First-principles data

When K12Pr10Se3S20 [P2, #3] (gap: HSE06, wavelength: 589, thickness: 500) is calculated with r²SCAN+rVV10 with independent particles and HSE06's gap, the spread of the absorption onset energy E_onset between polarisations is 0.83 eV, the α at λ = 589 nm is 1.59 per μm, the maximum theoretical power conversion efficiency (PCE) of a solar absorber layer 500 nm thick is 17.4 % and the independent-particle electronic dielectric constant is 4.88.
We ran r²SCAN with independent particles and HSE06's gap on InGa2Sb3 [Cc] and found that its spread of the absorption onset energy E_onset between polarisations is 0.01 eV, its independent-particle electronic dielectric constant is 13.10, its maximum theoretical power conversion efficiency (PCE) of a solar absorber layer 500 nm thick is 26.7 % and its α at λ = 589 nm is 15.36 per μm.